Hg4MgTe5 (space group No. 119)
functional: HSEsol
total spin moment: 0.00 μB/formula unit

GeHgRb2 (space group No. 63)
functional: r²SCAN+rVV10
total spin moment: 0.00 μB/formula unit

MnAu (space group P4/mmm)
functional: r²SCAN+rVV10
total spin moment: 0.00 μB/formula unit

PaPb3 (space group No. 221)
functional: PBEsol
total spin moment: 0.00 μB/formula unit

Hf2O8VZr (space group No. 12)
functional: PBEsol
remark: another spin order may be lower
total spin moment: 1.00 μB/formula unit

F2K2O3V2 (space group No. 12)
functional: r2SCAN
total spin moment: 0.00 μB/formula unit

FeGaMn2 (space group No. 123)
functional: AM05
remark: other calculations of this phase find no net moment
total spin moment: 5.65 μB/formula unit

GaGeMn (space group No. 129)
functional: PBE
total spin moment: 2.08 μB/formula unit

Sr2Nb2O7 (space group Cmc21)
functional: r²SCANh
total spin moment: 0.00 μB/formula unit

GdNiZn (space group No. 62)
functional: r2SCAN
remark: the magnetic order is undecided
total spin moment: 0.00 μB/formula unit

Ir6O36TlY17 (space group No. 1)
functional: r2SCAN
total spin moment: 0.00 μB/formula unit

Zn2Mn3O5 (space group I4/mmm)
functional: PBEsol
remark: another spin order may be lower
total spin moment: 14.03 μB/formula unit